First-principles data

We ran r2SCAN on rhombohedral Ba3Bi4KO12 (R-3m) and found that its net spin moment is 0.0 μB/atom.
When Sr2Rh3CuP4 (P-4m2) is calculated with r2SCAN, the net spin moment is 0.0 μB/atom.
When cubic MgRuSnTi (F-43m) is calculated with r2SCAN, the net spin moment is 0.0 μB/atom.
When monoclinic LaS6Sc3 (C2/m) is calculated with r2SCAN, the net spin moment is 0.0 μB/atom.
We ran r2SCAN+U on triclinic GaNa2NiO4 (P-1) and found that its net spin moment is 0.0 μB/atom.
We ran r2SCAN on CuInS2 (Pna21) and found that its net spin moment is 0.0 μB/atom.
We ran HSE06 on hexagonal AcO6Ra2Sb (P6_3mc) and found that its net spin moment is 0.0 μB/atom.
We ran r2SCAN on TlLaO2 (Fd-3m) and found that its net spin moment is 0.0 μB/atom.
We ran PBE on ErTmAu2 (Fm-3m) (remark: 4f moments left out) and found that its net spin moment is 0.0 μB/atom.
We ran vdW-DF-cx on Pd3Te4 (R-3m) and found that its net spin moment is 0.0 μB/atom.
When hexagonal Cl5Tl3V (P6_3/mcm) is calculated with r2SCAN+rVV10, the net spin moment is 0.0 μB/atom.
We ran r2SCAN+rVV10 on tetragonal Cl3Cs4Te2 (I4/mmm) and found that its net spin moment is 0.0 μB/atom.
When trigonal HfLiSe2 (P3m1) is calculated with r2SCAN, the net spin moment is 0.0 μB/atom.
When monoclinic Co2O5Pt (C2/c) is calculated with r2SCAN, the net spin moment is 0.0 μB/atom.
We ran PBE on rocksalt scandium arsenide (Fm-3m) and found that its net spin moment is 0.0 μB/atom.
When trigonal AlBeLaSi2 (P3m1) is calculated with r2SCAN, the net spin moment is 0.0 μB/atom.
We ran r2SCAN on tetragonal Ca2Ge2Mn (I4_1/amd) and found that its net spin moment is 0.0 μB/atom.
When tetragonal AgCl3Cs (I4/mcm) is calculated with r2SCAN, the net spin moment is 0.0 μB/atom.
We ran r2SCAN on Hf2ON2 (P-3m1) and found that its net spin moment is 0.0 μB/atom.
We ran PBE on hexagonal AgKTe (P6_3/mmc) and found that its net spin moment is 0.0 μB/atom.
We ran r2SCAN+D4 on AsN3S12Cl4 (Cm) and found that its net spin moment is 0.0 μB/atom.
We ran r2SCAN on LaRh2Ge7 (Cmcm) and found that its net spin moment is 0.0 μB/atom.
We ran r2SCAN+rVV10 on orthorhombic niobium dioxide bromide (Ama2) and found that its net spin moment is 0.0 μB/atom.
When hexagonal MoNbSi4 (P6_422) is calculated with r2SCAN, the net spin moment is 0.0 μB/atom.